| Crystal | Space group | Theory | Result |
|---|---|---|---|
| rock-salt TiC | Fm-3m | GFN1-xTB (tight binding) | conventional cell volume (8 atoms) 78.38 Å³ |
| K2TaNbO6 | Amm2, no. 38 | SevenNet-0 (machine-learned potential) | conventional cell volume 267.6 Å³; number of formula units Z 2; volume per atom 13.38 Å³ |
| K3VSe4 | Cmc2_1, no. 36 | PBE | volume of the unit cell (32 atoms) 1047 Å³; volume per atom 32.71 Å³ |
| B2 YAu | Pm-3m | r2SCAN | cell volume V 46.10 Å³; number of formula units Z 1; volume per atom 23.05 Å³ |
| ReGe2 | C2/m | r2SCAN | volume of the unit cell (12 atoms) 193.1 Å³ |
| TiTaC2 | I4_1/amd, no. 141 | r2SCAN | volume of the unit cell 170.2 Å³; number of formula units Z 4 |
| FePtMn2Ni4 | Amm2, no. 38 | PBEsol | conventional cell volume 187.9 Å³; number of atoms in the cell 16; volume per atom 11.75 Å³ |
| Zr3NiO | Cmcm, no. 63 | PBEsol | unit cell volume (Z = 4) 312.2 Å³ |
| monoclinic SrAl2O4 | - | r2SCAN | volume of the unit cell 383.3 Å³; number of formula units Z 4; volume per atom 13.69 Å³ |
| Mg4Sn3GeAs8 | P1, no. 1 | PBEsol | unit cell volume 428.8 Å³; number of formula units Z 1 |
| CaAuSb | Amm2 | r2SCAN | cell volume V (Z = 2) 157.4 Å³ |
| Hf3SiO | Cmcm, no. 63 | r2SCAN | unit cell volume (20 atoms) 314.0 Å³ |